First-principles data

| formula | case | theory | remark | (0/2-) charge transition level above the VBM [eV] | (0/2-) charge transition level below the CBM [eV] | (+/2-) charge transition level above the VBM [eV] | (+/2-) charge transition level below the CBM [eV] |
|---|---|---|---|---|---|---|---|
| amorphous ZrSiO4 | C on O's site, mean over sites | hybrid DFT (HSE06) | this method failed its lab check; a learned potential made the glass | 3.83 | 1.74 | 3.66 | 1.91 |